Computed values

- Sr3Sc4O9 (space group R-3m): r2SCAN meta-GGA reciprocal of the direction-averaged inverse hole effective mass 1.284 mₑ, ω_max(Γ) of the simulation cell 776.1 cm^-1
- Ag2Al2SeS3 (space group C2): DFT-LDA reciprocal of the direction-averaged inverse hole effective mass 0.522 mₑ, excess enthalpy over a mechanical mixture of I-42d AgAlSe2 and I-42d AgAlS2 3.417 meV/atom
- Zn3STe2 (space group P3m1), uniaxial strain ε = +0.5% along [1-100]: r2SCAN meta-GGA reciprocal of the direction-averaged inverse hole effective mass 0.328 mₑ
- K2AuCuSe2 (space group C2/m): r2SCAN meta-GGA (remark: doubtful) reciprocal of the direction-averaged inverse hole effective mass 0.410 mₑ
- NaAlSnO4 (space group I-4): TM (remark: doubtful) reciprocal of the direction-averaged inverse hole effective mass 4.565 mₑ
- Ga3BP4 (space group R3m): mTASK reciprocal of the direction-averaged inverse hole effective mass 0.241 mₑ
- KScTeSe (space group P1): HSE06 hybrid DFT reciprocal of the direction-averaged inverse hole effective mass 0.364 mₑ, G_VRH 22.79 GPa, VRH-averaged elastic modulus E 56.53 GPa, ω_max(Γ) of the simulation cell 266.2 cm^-1, excess enthalpy over a mechanical mixture of R-3m KScSe2 and R-3m KScTe2 17.64 meV/atom, polycrystalline Poisson's ratio ν (Hill average) 0.240
- Ag2TiSeTe2 (space group Cmc2_1): r2SCAN meta-GGA reciprocal of the direction-averaged inverse hole effective mass 0.490 mₑ
- C6H5I2N (space group P2_12_12_1): PBEsol+D3 reciprocal of the direction-averaged inverse hole effective mass 4.375 mₑ
- LiTiPdIn (space group F-43m): r2SCAN meta-GGA reciprocal of the direction-averaged inverse hole effective mass 0.942 mₑ
- TiRuAl2 (space group F-43m), +2.25% biaxial strain parallel to (111): r2SCAN meta-GGA reciprocal of the direction-averaged inverse hole effective mass 0.605 mₑ, strain-induced change in total energy 15.81 meV/atom, mean biaxial stress (tension positive) 7.812 GPa
- Cd3Zn3S2Se4 (space group Pm), +1.6% biaxial strain parallel to (001): GLLB-SC reciprocal of the direction-averaged inverse hole effective mass 0.328 mₑ
- Na2TeI6 (space group P-31m): r2SCAN+D3(BJ) (remark: doubtful) reciprocal of the direction-averaged inverse hole effective mass 2.059 mₑ
- Hf2Ti2SnS10 (space group C2/m), sheet, 1 layer: r2SCAN+D3(BJ) reciprocal of the direction-averaged inverse hole effective mass 0.327 mₑ
- ordered CdSe0.75Te0.25 (space group Cm): mBJ reciprocal of the direction-averaged inverse hole effective mass 0.445 mₑ
- SnGe5S2Te4 (space group Cm): DFT (PBEsol) reciprocal of the direction-averaged inverse hole effective mass 0.121 mₑ, G_VRH 28.25 GPa, VRH-averaged elastic modulus E 69.69 GPa, polycrystalline Poisson's ratio ν (Hill average) 0.233, longitudinal acoustic velocity (polycrystalline average) 3.714 km s⁻¹
- InGaAs2O8 (space group Immm): mBJ reciprocal of the direction-averaged inverse hole effective mass 1.788 mₑ
- ZrAuAl (space group F-43m): WC reciprocal of the direction-averaged inverse hole effective mass 0.247 mₑ, G_VRH 57.40 GPa, VRH-averaged elastic modulus E 149.9 GPa, stiffness matrix element C11 191.3 GPa, stiffness matrix element C12 96.88 GPa
- Ag3Al2GaSe6 (space group P31m): mTASK reciprocal of the direction-averaged inverse hole effective mass 0.542 mₑ
- NaCaLaBr6 (space group P3): r2SCAN meta-GGA (remark: doubtful) reciprocal of the direction-averaged inverse hole effective mass 2.581 mₑ
- Rb2LiPF6 (space group Fm-3m): HSE06 hybrid DFT (remark: doubtful) reciprocal of the direction-averaged inverse hole effective mass 2.546 mₑ
- CdZnSnO4 (space group Imma): DFT (PBEsol) (remark: doubtful) reciprocal of the direction-averaged inverse hole effective mass 1.871 mₑ
- AuAl3In2Se8 (space group P-4): vdW-DF-cx reciprocal of the direction-averaged inverse hole effective mass 0.982 mₑ
- Ca2SiS4 (space group P2_1/m): GLLB-SC reciprocal of the direction-averaged inverse hole effective mass 0.855 mₑ